Compound & Symmetry & Functional & Result \\
\hline
BaPd$_{2}$Ge$_{2}$ & I4/mmm, #139 & r²SCAN & unit cell volume (10 atoms) 222.8 Å³ \\
Sr$_{3}$CoC$_{3}$P$_{2}$N & Pm, #6 & r²SCAN & cell volume V 419.6 Å³; number of formula units Z 2 \\
Zr$_{2}$NiBiP & P6$_{3}$/mmc, #194 & vdW-DF3-opt2 & cell volume 189.3 Å³; number of formula units Z 2 \\
W$_{2}$MoS$_{4}$Se$_{2}$ & Cm, #8 & PBE+D3(BJ) & volume of the unit cell (18 atoms) 326.2 Å³ \\